Simulation summary

formula, space group, system, method, remark, result
KNbSe₂, P6₃/mmc, -, r²SCAN shifted to the HSE06 gap, -, n(0) 3.31; high-frequency dielectric constant ε_∞ 10.9; refractive index at a wavelength of 589 nm 3.79; long-wavelength birefringence 0.844; birefringence at 589 nm 1.669; lowest photon energy with direct absorption coefficient α_dir ≥ 1 μm⁻¹ 1.37 eV
amorphous LaScO₃/GaN heterojunction, -, -, dielectric-dependent PBE0, a learned potential made the glass, calculated energy gap of the insulator 5.455 eV
IrGaSi, P2/c, 2 + 2 superlattice, r2SCAN, -, ΔH_f -0.52 eV/atom
BaMgAg2Zn2, P-3m1, -, r2SCAN, -, ρ × λ (worst axis) 35.4 ×10⁻¹⁶ Ω m²
FePbF₆, Fm-3m, -, PBEsol+SOC, -, calculated band gap E_g 0.00 eV
BaHg2Ga3, P6/mmm, -, HSE12s, -, cell volume per atom 24.6 Å³ per atom
a-Ge₀.₃Sb₀.₂₁S₀.₄₉, -, -, r²SCAN+rVV10, a learned potential made the glass; its conductivities tend to be high, Cahill-Watson-Pohl minimum thermal conductivity at T = 300 K 0.38 W/m-K; Cahill-Pohl minimum thermal conductivity at high temperature 0.39 W/m-K; longitudinal sound velocity 2.92 km/s; S-wave velocity 1.65 km/s
Pr₂(C₂O₄)(HPO₃)₂·4H₂O, P-1, -, r2SCAN, -, stiffness coefficient c44 14.3 GPa; stiffness coefficient c55 13.2 GPa; stiffness coefficient c66 20.3 GPa; stiffness coefficient c14 -0.9 GPa; stiffness coefficient c15 6.6 GPa; stiffness coefficient c16 -7.9 GPa
Pd₄NiPt, P1, -, HSE06, -, D(E) averaged from about 0.4 eV below to about 0.4 eV above E_F 0.509 states/eV per atom; spin polarization near the Fermi level -43.27 %; largest atomic spin magnetic moment 1.505 μB
4H-SiC, P6₃mc, carbon–titanium complex (Cᵢ–Ti_Si), HSE06, -, metastable E(+2/+1) - E_VBM 1.02 eV; metastable E_CBM - E(+2/+1) 2.12 eV; metastable E(+1/0) - E_VBM 1.00 eV; metastable E_CBM - E(+1/0) 2.14 eV
EuHfRh₂, P4/mmm, -, r2SCAN, -, calculated band gap with SOC 0.00 eV
FeRhPtCu, F-43m, -, r2SCAN, -, "Re ε_r at 633 nm wavelength -3.2; optical dielectric constant (imaginary part, 633 nm) 36"